Calculated properties

We ran r2SCAN+rVV10 on a-Se₅₀Te₃₅Ge₁₅ (remark: a learned potential made the glass; this method failed its lab check; its conductivities tend to be low) and found that its κ_AF(100 K) is 0.117 W m⁻¹ K⁻¹, its κ_AF(150 K) is 0.121 W m⁻¹ K⁻¹, its κ_AF(200 K) is 0.123 W m⁻¹ K⁻¹, its κ_AF(250 K) is 0.124 W m⁻¹ K⁻¹, its κ_AF(400 K) is 0.125 W m⁻¹ K⁻¹ and its κ_AF(500 K) is 0.126 W m⁻¹ K⁻¹.
When an aluminum-for-zinc substitution in ZnTbCsSe₃ (space group Cmcm, orthorhombic) is calculated with r2SCAN+rVV10 with HSE06 band edges (remark: further charges may be stable; 4f levels left out), the (+1/-1) charge transition level above the VBM is 2.83 eV and the (+1/-1) charge transition level below the CBM is 0.15 eV.
We ran r2SCAN+U on MnEuKO₃ (space group Cmcm, orthorhombic) and found that its K 3p orbital occupancy per atom is 6.0, its centroid of the occupied K 3p PDOS (E_VBM = 0) is -14.18 eV, its Eu 5d orbital occupancy per atom is 1.2, its centroid of the occupied Eu 5d PDOS (E_VBM = 0) is -3.54 eV, its Eu 4f orbital occupancy per atom is 6.4 and its centroid of the occupied Eu 4f PDOS (E_VBM = 0) is -1.01 eV.
When AlTi₂Sb₃ (space group P4̄m2, tetragonal) is calculated with r²SCAN (remark: metallic, and in good metals electrons carry most of the heat), the electron thermal conductivity k_e at 300 K (WF law) is 20 W m⁻¹ K⁻¹, the ratio of bulk to shear moduli (K/G) is 1.36, the P-wave velocity V_P is 5.42 km s⁻¹, the shear sound velocity is 3.31 km s⁻¹, the average sound velocity is 3.65 km s⁻¹, the Debye temp. is 398 K and the theoretical minimum κ_L is 0.90 W m⁻¹ K⁻¹.